Simulation summary

crystal & space group & method & remark & result \\
\hline
Au$_2$VZr$_5$ & P$\bar{4}$m2 & r2SCAN+D3(BJ) & not the ground state & magnetic moment 1.95 μB/formula unit \\
AuMn$_2$NaP$_2$ & I4mm & r2SCAN+rVV10 & - & total magnetic moment per formula unit 0.00 μB \\
Au$_2$Pd$_7$ & P$\bar{3}$1m & r2SCAN & - & magnetic moment 1.97 μB per formula unit \\
TaYSr$_2$O$_6$ & I4/m & HSE06 & - & total magnetic moment 0.00 μB/formula unit \\
Mo$_3$Ni$_2$Na$_2$O$_{12}$ & C2/c & r2SCAN+U & - & magnetic moment 0.00 μB per formula unit \\
CoRu$_7$Ta$_2$ & P3m1 & r2SCAN & another spin order may be lower & total magnetization per formula unit 1.38 Bohr magnetons \\
Cr3Mn3O8 & P-1 & r2SCAN & another spin order may be lower & magnetic moment 1.01 μB/formula unit \\
MnNi & P4/mmm & LDA & - & total magnetization per formula unit 0.00 Bohr magnetons \\